With rev-vdW-DF2, we obtain for GeOF2 (C2/c) an enthalpy of formation of -2.1 eV atom⁻¹.
With r²SCAN, we obtain for La2Ni2Cl (C2/m) an enthalpy of formation of -1.0 eV atom⁻¹.
With r²SCAN, we obtain for ordered Sc0.25Ga0.25Al0.5N (P4mm) (remark: doubtful: it includes the strain energy of another functional's geometry) an enthalpy of formation of -1.3 eV atom⁻¹.
With HSE06, we obtain for CdYSbTe (P3m1) an enthalpy of formation of -0.9 eV atom⁻¹.
Calculations on PaAcO4 (R-3m) with r²SCAN yield an enthalpy of formation of -4.0 eV atom⁻¹.
With r²SCAN, we obtain for PbHgMg (I4mm) an enthalpy of formation of -0.1 eV atom⁻¹.
Calculations on OsCa3KO6 (R-3c) with r²SCAN yield an enthalpy of formation of -2.4 eV atom⁻¹.
With r2SCAN+rVV10, we obtain for Au3K2RbAs2 (R-3m) an enthalpy of formation of -0.6 eV atom⁻¹.
With r²SCAN, we obtain for PaThO2Cl5 (Cmcm) (spin-paired calculation) an enthalpy of formation of -2.9 eV atom⁻¹.
With r²SCAN, we obtain for NbSi2N4 (P63/mmc) an enthalpy of formation of -1.2 eV atom⁻¹.
With r²SCAN, we obtain for dicalcium ruthenate (Cmce) an enthalpy of formation of -2.4 eV atom⁻¹.
Measurements on CdS (P63mc) find a formation enthalpy of -162 kJ/mol (α (hexagonal), 298 K). With PET-OMAD-S (machine-learned potential), we obtain for wurtzite cadmium sulphide (P63mc) an enthalpy of formation of -0.6 eV atom⁻¹.
Calculations on SnLi2Cu (Fm-3m) with GGA-PBE yield an enthalpy of formation of -0.2 eV atom⁻¹.
Calculations on ordered Sc0.5Al0.5N (P4/mmm) with PET-OMAD-S (machine-learned potential) yield an enthalpy of formation of -1.6 eV atom⁻¹.
With r2SCAN+U+rVV10, we obtain for CrTl3Cl5 (P4/mbm) an enthalpy of formation of -1.2 eV atom⁻¹.
Calculations on cubic perovskite strontium thorate with r2SCAN+rVV10 yield an enthalpy of formation of -3.4 eV atom⁻¹.